Computed values

hybrid DFT (HSE06) run on ilmenite-type LiAsO3 [R-3] finished: calculated direct gap E_g^dir = 6.22 eV, volumetric mass density = 4.53 g/cc, energy above the convex hull of competing phases = -23 meV/atom; vs expt.: LiAsO3 (C2/c): density 3.66 g/cm³ (single crystal, pycnometry)
DFT (LDA) run on ordered In0.5Ga0.5S [No. 160], freestanding sheet, 1 layer finished: energy of cleavage = 0.2 J/m²
r2SCAN+rVV10 run on TaCsF6 [No. 148] finished: E_f = -3.6 eV per atom
DFT (PBEsol) run on antifluorite Rb2S [Fm-3m], +1.6% biaxial strain in the (001) plane finished: compression modulus = 17 GPa
DFT (PBEsol) run on Mg2LiP2 [No. 139] finished: lowest Γ-point phonon frequency excluding acoustic modes (imaginary reported as negative) = -118.4 cm⁻¹
DFT (r2SCAN) run on Ga2CuMnLa [No. 119] finished: volumetric mass density = 6.80 g/cc, cohesive energy = 3.80 eV per atom, DOS at E_F = 0.431 per eV per atom
DFT (r2SCAN) run on FeLu4C3 [No. 221] finished: volumetric mass density = 10.31 g/cc, energy above the convex hull of competing phases = 621 meV/atom, cohesive energy = 5.42 eV per atom, DOS at E_F = 0.52 per eV per atom
DFT (r2SCAN) run on TiGdSi [No. 129] finished: maximum local magnetic moment = 7.30 μ_B, magnetization = 1.62 T, absolute value of the spin polarization at E_F = 31 %, FM stabilisation energy against the most favourable competing order = 1 meV per magnetic atom
r2SCAN+rVV10 run on BaAlH5 [Pna21] finished: orientation-averaged dn/dp = 14.74 10⁻³ per GPa, highest photoelastic stress coefficient = 6.42 per TPa, maximum acousto-optical figure of merit n⁶p²/(ρv³) for longitudinal sound waves = 7.60 10⁻¹⁵ s³/kg, largest Brillouin scattering figure of merit n⁷p²/ρv = 293.6 10⁻⁹ m² s/kg
HSE06@PBE run on GaP, +1% biaxial strain in the (001) plane finished: calculated minimum direct band gap = 2.615 eV; vs expt.: unstrained GaP (zincblende, F-43m): smallest direct gap 2.8 eV (0 K)
DFT (r2SCAN) run on La3NbSn2Sb3 [P63/mcm] finished: E_f = -0.9 eV per atom
r2SCAN+D4 with independent particles and HSE06's gap, at long wavelengths run on ordered Se3Br1.5Cl0.5 [No. 1], gap: HSE06, wavelength: 589, thickness: 500 finished: long-wavelength refractive index (IPA) = 2.95, long-wavelength birefringence in the independent-particle approximation = 0.563